DFT results

r2SCAN+U predicts that Ca2CrSbO6 [P2_1/m, monoclinic] has a volume of 12 Å³ per atom.